Crystal & Symmetry & Theory & Remark & Total spin moment [μB/formula unit] \\
\hline
NaBaAs & P-62m, #189 & r2SCAN+rVV10 & - & 0.00 \\
GeH2I2 & Fmm2, #42 & r2SCAN+rVV10 & - & 0.00 \\
Os3Al5 & P4/mmm, #123 & DFT-r2SCAN & - & 0.00 \\
Zr3Ir6Fe2Co & C2/m, #12 & PBEsol+SOC & another spin order may be lower & 3.88 \\
Ba2VF6 & P21/c, #14 & r2SCAN+U & the magnetic order is undecided & 3.00 \\
monoclinic barium bismuth oxide & C2/m, #12 & DFT-r2SCAN & - & 0.00 \\
chalcopyrite AgFeSe2 & - & DFT-PBEsol & in its own antiferromagnetic order & 0.00 \\
V4InGaN2 & P-6m2, #187 & DFT-r2SCAN & - & 0.00 \\
Sc3Ti2N5 & C2/m, #12 & DFT-r2SCAN & - & 0.00 \\
orthorhombic calcium hafnium oxide & - & DFT-r2SCAN & - & 0.00 \\
Sr2Si5N8 & Pmn21 & DFT-r2SCAN & - & 0.00 \\
YBiS3 & C2/m, #12 & DFT-r2SCAN & - & 0.00 \\
Cu2Al & P-62m, #189 & DFT-r2SCAN & - & 0.00 \\
NaSrHg2 & Amm2 & DFT-r2SCAN & - & 0.00 \\
ZnAl2S4 & P1 & DFT-r2SCAN & - & 0.00 \\
Re2CoZn & P4mm, #99 & TPSS & another spin order may be lower & 1.09 \\
ZrNbAl6 & P4/mmm, #123 & DFT-r2SCAN & - & 0.00 \\
Sc2NbN3 & I4/mmm, #139 & DFT-r2SCAN & - & 0.00 \\
Zr3Al3N & Fd-3m, #227 & DFT-HSE06 & - & 0.00 \\
K2MgAs2O7 & P-421m, #113 & DFT-r2SCAN & - & 0.00 \\
HfTa3Mn4 & P4/mmm, #123 & DFT-r2SCAN & - & 0.23 \\
SrRuO3(O2) & P21/m, #11 & DFT-r2SCAN & - & 0.00 \\
FeNi5Al2 & P4/mmm, #123 & DFT-r2SCAN & - & 4.1 \\
Ti6GaSi & P-6m2 & DFT-r2SCAN & - & 0.00 \\
CrNi3S4 & P-43m, #215 & DFT-r2SCAN & - & 1.79 \\
Fe9Mo3Co2 & Amm2, #38 & DFT-r2SCAN & doubtful; another spin order may be lower & 25.17 \\
AgFe(SeO4)2 & C2/m, #12 & r2SCAN+U & - & 0.00 \\
V2WPN & Cmcm & DFT-r2SCAN & - & 0.00 \\
CaBe2Si2 & I4/mmm, #139 & r2SCAN+rVV10 & - & 0.00 \\
CsAu3Te2 & P-3m1 & r2SCAN+rVV10 & - & 0.00 \\
pararammelsbergite (nickel diarsenide) & - & DFT-r2SCAN & - & 0.00 \\
BaSc2Si3O10 & P21/m, #11 & DFT-r2SCAN & - & 0.00 \\